DFT results

compound & functional & interfacial work of separation [J m⁻²] & shortest interatomic distance across the interface [angstrom] & interface dipole barrier [eV] \\
\hline
Cmcm Sr3Sn2O7(100) on F-43m ZnSe(110), fit 2 & r2SCAN+rVV10 & 0.461 & 2.01 & -2.46 \\